Simulation summary

formula & symmetry & theory & phonon mean free path at which the normalized cumulative κ$_L$ reaches 0.5 (BTE with r2SCAN, T = 300 K) [nm] & four-phonon contribution to the total scattering rate of heat-carrying phonons at 300 K (BTE, r2SCAN) [%] \\
\hline
CrVO$_2$(OH)$_2$ & P2$_1$/c & r²SCAN+rVV10 & 79.0 & 4.0 \\